{"formula": "bcc tantalum", "xc": "BEEF-vdW", "volume of the conventional unit cell (2 atoms) [Å³]": 36.72, "volume per atom [Å³]": 18.36}
{"formula": "AsGa₄P₂Sb", "sg": "Cm", "xc": "PET-OMAD-S (machine-learned potential)", "cell volume V [Å³]": 361.5, "number of formula units Z": 2}